Calculated properties

Task: estimate the DFT (r2SCAN) result for Mg3P2O8 (No. 64) (+2% biaxial strain in the (001) plane).
Answer: maximum distance from P to its first-shell neighbors 1.587 Å and out-of-plane strain ε⊥ for the (001) orientation -1.307 %